First-principles data

| Compound | Space group | Case | Functional | Remark | Seebeck coefficient α for a doping density of 1e+18/cm³ at 600 K [μV K⁻¹] | Seebeck coefficient α for a doping density of 1e+19/cm³ at 600 K [μV K⁻¹] | Seebeck coefficient α for a doping density of 1e+20/cm³ at 600 K [μV K⁻¹] | Seebeck coefficient α for a doping density of 1e+21/cm³ at 600 K [μV K⁻¹] |
|---|---|---|---|---|---|---|---|---|
| tetragonal Cu3PO4 | #121 | valence-band holes | r²SCAN + spin-orbit coupling | The undoped crystal's own electrons and holes change the coefficient by 10 μV/K or more up to 10²¹ per cm³ at 300 K, up to 10²¹ at 600 K and up to 10²¹ at 900 K, and the second set's often at heavier doping and lower temperature too. Those values, of which some even have their sign reversed, hang on the overlap, and on giving electrons and holes the same relaxation time. r2SCAN can close a real gap. HSE06 gives these bands a gap of 1.26 eV | -28 | -28 | -23 | 16 |